Calculated properties

Formula  Space group  Method  Result
Sn2SO2  Cm  rVV10  cell volume (20 atoms) 394.8 Å³
hexagonal potassium tetrahydridoborate  P6₃mc, #186  r2SCAN meta-GGA  unit cell volume 163.2 Å³; number of atoms in the cell 12; volume per atom 13.60 Å³
hexagonal AlNiAgHf  P6₃mc, #186  r2SCAN+SOC  conventional cell volume (8 atoms) 129.1 Å³; volume per atom 16.14 Å³
monoclinic Ga₂GeSiO₇  Cm, #8  r2SCAN+D3(BJ)-ATM  unit cell volume 240.4 Å³; number of atoms in the cell 22; volume per atom 10.93 Å³
rhombohedral Ta₂CuHgO₆  R32, #155  MACE-MPA-0 (machine-learned potential)  cell volume (hexagonal axes, 30 atoms) 370.2 Å³
trigonal NiCoFe  P3m1, #156  DFT (PBE)  unit cell volume 33.82 Å³; number of atoms in the cell 3
monoclinic Ir₁₀Ta₅Hf  P2/m, #10  SevenNet-0 (machine-learned potential)  unit cell volume (16 atoms) 254.0 Å³
3C-metallic silver  -  PET-MAD-S 1.6 (machine-learned potential)  unit-cell volume (4 atoms) 69.85 Å³
rhombohedral In₂Hg₃Se₅S  R3, #146  r2SCAN+rVV10  volume of the conventional unit cell (hexagonal axes) 925.6 Å³; number of formula units Z 3
tetragonal lutetium orthotantalate  I4₁/a, #88  r2SCAN meta-GGA  unit-cell volume 284.5 Å³; number of atoms in the cell 24
SnHfSSe3  Pm  rev-vdW-DF2  unit cell volume (6 atoms) 155.2 Å³
orthorhombic B₈P₆SbAs  Amm2, #38  r2SCAN meta-GGA  unit cell volume 402.4 Å³; number of formula units Z 2
LaHfSbO6  P312  HSE06 hybrid DFT  volume of the conventional unit cell (Z = 1) 129.4 Å³
Cr2Se3  R-3c  r2SCAN meta-GGA  conventional cell volume (hexagonal axes) 601.3 Å³; number of atoms in the cell 30; volume per atom 20.04 Å³
Zr3Cu2  I4/mmm  r2SCAN meta-GGA  conventional cell volume 184.6 Å³; number of formula units Z 2
monoclinic Au₂InSb  P2₁/m, #11  r2SCAN meta-GGA  unit cell volume 176.0 Å³; number of formula units Z 2
monoclinic La₈As₃P₄  C2/m, #12  r2SCAN+rVV10  volume of the conventional unit cell (30 atoms) 894.9 Å³
monoclinic C₃H₆S₄  P2₁/c, #14  r2SCAN+rVV10  cell volume V 623.5 Å³; number of atoms in the cell 52; volume per atom 11.99 Å³
HfNbMo2N4  P3m1  r2SCAN+rVV10  unit-cell volume 83.97 Å³; number of formula units Z 1; volume per atom 10.50 Å³
rhombohedral Zn₂Cd₂S₃Se  R3m, #160  r2SCAN meta-GGA  unit-cell volume (hexagonal axes, 24 atoms) 557.1 Å³
rhombohedral VY₃O₆  R-3, #148  r2SCAN meta-GGA  unit cell volume (hexagonal axes) 813.6 Å³; number of atoms in the cell 60
tetragonal InScAg₁₅P₁₅N₃₂  I-4, #82  r2SCANh  volume of the unit cell (Z = 2) 1436 Å³
zinc-blende ZnSe  -  r2SCAN meta-GGA  unit cell volume (Z = 4) 182.1 Å³; volume per atom 22.76 Å³
monoclinic AlBSF₄  P2₁, #4  r2SCAN+rVV10  unit cell volume 921.9 Å³; number of formula units Z 10; volume per atom 13.17 Å³
Ir3Zn2  R-3m  r2SCAN meta-GGA  unit-cell volume (hexagonal axes) 208.7 Å³; number of formula units Z 3; volume per atom 13.91 Å³
monoclinic Zn₂Cd₂Mg₂Se₅S  C2, #5  r2SCAN meta-GGA  unit-cell volume (24 atoms) 605.9 Å³
IrO2  P42/mnm  GAM  unit-cell volume 65.93 Å³; number of atoms in the cell 6
Rb2PdO2  Immm  TM  unit cell volume 176.7 Å³; number of atoms in the cell 10
monoclinic GeSi₃  P2/m, #10  GFN1-xTB (tight binding)  unit cell volume 180.5 Å³; number of formula units Z 2
NbZn2Al  P4/mmm  optB86b-vdW  cell volume (Z = 1) 60.56 Å³
monoclinic SnCu₃P₇  P2₁/m, #11  r2SCAN meta-GGA  cell volume (Z = 2) 388.3 Å³
rock-salt zirconium(III) nitride  -  DFT (PBEsol)  conventional cell volume (8 atoms) 94.30 Å³